Simulation summary

## MgInAlSe4 (space group I-4)
r²SCAN+rVV10 and r²SCAN results
remark: signs depend on the cell's orientation
piezoelectric stress coefficient (e14): 0.22 C/m²
piezoelectric stress coefficient (e15): 0.01 C/m²
piezoelectric stress coefficient (e31): 0.02 C/m²
piezoelectric stress coefficient (e36): 0.23 C/m²

## Ni-struvite (NH4NiPO4·6H2O)
r²SCAN+U+rVV10 results
other spins edge below the valence band top: 0.26 eV
other spins edge above the conduction band bottom: 0.25 eV